Computed values

crystal & space group & theory & result \\
\hline
SrCaGeS4 & P21/m & DFT (r2SCAN) & volume of the conventional unit cell (14 atoms) 339.8 Å³ \\
Ir4Sb4TeSe3 & R3 & DFT (r2SCAN) & cell volume V (hexagonal axes) 746.5 Å³; number of formula units Z 3 \\
In$_{6}$AlAs$_{6}$Bi & R3m & SevenNet-l3i5 (machine-learned potential) & unit-cell volume (hexagonal axes) 1271 Å³; number of atoms in the cell 42 \\
Ti3GeO8 & P2 & rigid-ion Morse (force field) & cell volume V 121.7 Å³; number of formula units Z 1; volume per atom 10.14 Å³ \\
KNaGe$_{2}$O$_{3}$ & R32 & DFT (r2SCAN) & cell volume V (hexagonal axes, Z = 3) 357.6 Å³ \\
Ir & I4/mmm & rev-vdW-DF2 & cell volume (2 atoms) 29.53 Å³ \\
CeFe4Sb12 & Im-3 & DFT (r2SCAN) & conventional cell volume (Z = 2) 763.0 Å³ \\
LaNiCuSi & P63mc & DFT (PBEsol) & unit cell volume 140.8 Å³; number of formula units Z 2 \\
NiAu$_{2}$InBi & P3m1 & DFT (PBEsol) & cell volume (Z = 2) 222.0 Å³ \\
calcium titanium oxide & Imma & DFT (PBE) & unit cell volume 229.8 Å³; number of formula units Z 4 \\
MgGe$_{4}$Se$_{5}$ & C2/m & DFT (PBEsol) & unit cell volume (Z = 2) 428.8 Å³ \\
HfMo8Ga & R-3m & DFT (r2SCAN) & unit-cell volume (hexagonal axes) 478.5 Å³; number of atoms in the cell 30 \\
Pb$_{2}$TiO$_{4}$ & I4/mmm & AM05 & volume of the unit cell (14 atoms) 192.7 Å³; volume per atom 13.77 Å³ \\
La$_{3}$MgRh & C2/m & DFT (r2SCAN) & unit cell volume 601.4 Å³; number of formula units Z 4; volume per atom 30.07 Å³ \\
Ag2ZnSnO4 & P-3m1 & DFT (LDA) & unit cell volume (Z = 1) 107.4 Å³ \\
SrSc2Hf2Sb2S & I4/mmm & DFT (r2SCAN) & unit cell volume (16 atoms) 381.1 Å³; volume per atom 23.82 Å³ \\